First-principles data

Compound & Space group & System & measured & Theory & Remark & Result \\
\hline
P2/c ScNbO4 (11-1) grown on P21/c ZrO2 (11-1) & - & - & - & r2SCAN+rVV10 with HSE06 band edges & - & Ev(film) - Ev(substrate) -0.322 eV; Ec(film) - Ec(substrate) -0.387 eV \\
TiMn3P6Te2O24 & R3 & - & - & r2SCAN+U & - & total spin magnetization with SOC 5.00 μB per formula unit \\
Gd4Sr3O9 & R3 & at T = 300 K & - & r²SCAN & - & lattice thermal conductivity 2.1 W/(m·K); lattice contribution to thermal conductivity in the isotopically pure limit 2.1 W/(m·K); phonon thermal conductivity for a grain size of 100 nm 1.6 W/(m·K); lattice thermal diffusivity αL 0.96 mm²/s; CV/V 2.14 MJ/(m³ K); Cv-weighted anharmonic phonon linewidth as % of frequency 4.9 \\
GaPtSc & Pnma & - & - & r²SCAN & - & optical absorption per unit volume of a small spherical particle in water between 400 and 700 nm 17 μm²/μm³; optical absorption per unit volume of a small spherical particle in water between 700 and 1350 nm 7.5 μm²/μm³ \\
Cmcm NbB(010) on R-3m YOF(0001) & - & - & - & r2SCAN+rVV10 & - & shortest film–substrate distance 2.23 angstrom; interfacial dipole energy 1.64 eV \\
R-3m Ca2PI(0001) on P63mc InN(0001)A & - & - & - & r2SCAN+rVV10 & - & work of separation 0.65 J m-2; shortest film–substrate distance 2.44 angstrom \\
Ba3PtP & P21/c & - & - & r2SCAN+rVV10 & - & Ba-5d N(EF) per eV per Ba atom 0.43; Pt-5d N(EF) per eV per Pt atom 0.063; P-3p N(EF) per eV per P atom 0.20 \\
IrRhTi2As2 & Pm & N-on-As substitution, Wyckoff position 1b at (0.12, 0.5, 0.88) & - & DD-RSH-CAM & - & (0/-) level's depth below the conduction band minimum 1.15 eV; (-/2-) level relative to the valence band maximum 0.80 eV; (-/2-) level's depth below the conduction band minimum 0.76 eV; (2-/3-) level relative to the valence band maximum 1.03 eV; (2-/3-) level's depth below the conduction band minimum 0.53 eV \\
trirutile-type lithium hexafluorotitanate(110) surface & - & terminated by F over 2 F, from the bulk band edges & - & r²SCAN & - & surface electron affinity (EA) 5.2 eV \\
Ca6SbO8 & Fm-3m & - & - & r²SCAN & - & theoretical Eg (with SOC) 0.00 eV \\
ordered Hg0.25Cd0.75S & P-43m & S antisite on the Hg site & - & HSE06 & - & (2+/+) level relative to the valence band maximum 0.08 eV; (2+/+) level's depth below the conduction band minimum 1.58 eV; (+/0) level relative to the valence band maximum 0.65 eV; (+/0) level's depth below the conduction band minimum 1.02 eV \\
MgBeSe2 & I-42d & - & - & HSE06 & - & E_form -1.1 eV atom⁻¹ \\
Mn2BaO3 & Immm & at T = 300 K & - & r2SCAN+U & - & third-order force as a percentage of the second-order force for classical thermal displacements 20; percentage contribution of four-phonon processes to the scattering of heat-carrying phonons 8; percentage of lattice thermal conductivity from wave-like tunnelling 7 \\
Pb2Cs6O5 & P-1 & - & - & r2SCAN+rVV10 & - & E_hull 0.0 meV/atom; cohesive energy of the solid 3.34 eV atom⁻¹; theoretical density 5.90 g/cm^3; spin-orbit-corrected formation energy per atom -1.384 eV atom⁻¹ \\
Cs4ZnBeSn2Te8 & Cc & - & - & r2SCAN+rVV10 & - & E_form -0.8 eV atom⁻¹ \\
Nb2TaO8 & P-1 & - & - & r²SCAN & - & average volume per atom 13 Å³ per atom \\
In0.6875Ga0.3125As0.75P0.25/In0.375Al0.625As0.75P0.25 (substrate: InP(001)) & - & - & - & HSE06 with spin–orbit coupling & - & Ec(second layer) - Ec(first layer) 0.790 eV; Ev(first layer) - Ev(second layer) 0.238 eV; theoretical Eg(first layer) 0.723 eV; theoretical Eg(second layer) 1.75 eV \\
Li3Ba2NbN4 & C2/c & electrons & - & r2SCAN with spin–orbit coupling & - & highest power factor normalised by the relaxation time at 300 K 18 ×10¹⁰ W/(m K² s); highest power factor normalised by the relaxation time at 600 K 36 ×10¹⁰ W/(m K² s); highest power factor normalised by the relaxation time at 900 K 48 ×10¹⁰ W/(m K² s) \\
HfAuAl & P-6m2 & - & - & PET-MAD-S 1.6 (machine-learned potential) & - & lowest q = 0 optical phonon frequency ν_opt (minus sign if imaginary) 75.20 1/cm \\
SnZrSc2B & P4/mmm & - & - & r²SCAN & - & magnitude of the B quadrupole coupling constant 0.246 MHz; maximum boron nuclear quadrupole resonance (NQR) frequency 0.123 MHz \\
bixbyite-type ferric oxide & - & - & - & r2SCAN+U & - & mean linear thermal expansivity at 1000 K 9.4 ppm/K; mean linear thermal expansivity at 1300 K 9.5 ppm/K \\
InPd2Hf2 & P4/mbm & - & - & r²SCAN & - & ρλ along the worst axis 33.2 ×10⁻¹⁶ Ω m² \\
BaGeOF4 & Pbcm & K-on-Ba substitution, optimal growth conditions for forming the defect & - & r2SCAN with HSE06 band edges & further charges may be stable & defect formation energy E^f for a mid-gap Fermi level 0.10 eV \\
Au8Mn & I4/mmm & - & - & r2SCAN+rVV10 & - & width of the hyperbolic energy window 0.00 eV; C* (CIE L*C*h) 15; lightness L* 84; color coordinate a* 5; yellowness (b*) 14; lowest of the three principal plasma energies 5.87 eV \\
Eu2CaSbO6 & P21/c & - & - & r²SCAN & - & magnitude of the Sb quadrupole coupling constant 27.8 MHz; maximum antimony nuclear quadrupole resonance (NQR) frequency 7.75 MHz \\
RuTa3 & P4/mmm & - & - & r²SCAN & - & ρλ along the worst axis 19.8 ×10⁻¹⁶ Ω m² \\
Ni5Fe7(061) surface & Cmmm & - & - & r²SCAN & - & vacuum work function 4.8 eV \\
BaSi6N8 & Imm2 & - & - & r²SCAN & - & Kurtz–Perry effective second-harmonic generation coefficient dKP 2.08 pm/V; maximum SHG coefficient d for parallel pump and harmonic polarizations 5.11 pm/V; Miller's delta 0.052 pm/V \\
Fm-3m ZrO2 (110) on top of F-43m CdS (110) & - & - & - & r2SCAN+rVV10 & - & work of separation 0.695 J m-2; shortest film–substrate distance 2.23 angstrom; interfacial dipole energy -1.48 eV \\
In2Se3 (indium(III) selenide) & Cc & - & In2Se3 (phase not stated): band gap = 1.29 eV (indirect) & r2SCANh & - & theoretical bandgap 1.6 eV \\
FeNi2Ge & F-43m & - & - & HSE06 & - & theoretical bandgap 0.0 eV \\
C14H19N & P-1 & - & - & r2SCAN+rVV10 & - & n(C 2p) per atom summed over filled states 2.9; barycentre of the filled part of the C 2p band referenced to the valence band edge Ev -4.83 eV; n(H 1s) per atom summed over filled states 0.7; barycentre of the filled part of the H 1s band referenced to the valence band edge Ev -5.39 eV; n(N 2p) per atom summed over filled states 3.9; barycentre of the filled part of the N 2p band referenced to the valence band edge Ev -3.91 eV \\